First-principles data

| compound | symmetry | functional | bulk modulus B [GPa] |
|---|---|---|---|
| YScMg$_{2}$ | P4/mmm, #123 | DFT (r2SCAN) | 48 |
| Mo$_{2}$B$_{2}$O$_{9}$ | P2$_{1}$/c, #14 | DFT (r2SCAN) | 37 |
| SiBC$_{2}$ | F-43m, #216 | DFT (r2SCAN) | 127 |
| SrCaHg$_{2}$Sn$_{2}$ | P3m1, #156 | DFT (PBEsol) | 47 |
| NiCu2Al6 | Immm | DFT (r2SCAN) | 111 |
| Na2Pd6B | Fm-3m | DFT (r2SCAN) | 117 |
| Ba2Cu2Cd2S5 | C2/m | DFT (PBEsol) | 48 |
| NiRh$_{4}$In$_{5}$ | P4/mmm, #123 | DFT (r2SCAN) | 164 |
| YZnIn5 | P4/mmm | DFT (PBEsol) | 57 |
| Cs$_{5}$SnBi$_{2}$P | P2$_{1}$/c, #14 | r2SCAN+rVV10 | 14 |
| monoclinic Cs5HBrF3 | Cm, #8 | DFT (PBEsol) | 13 |
| V$_{2}$W$_{2}$Mo$_{3}$ | C2/m, #12 | PET-OMAD-S (machine-learned potential) | 248 |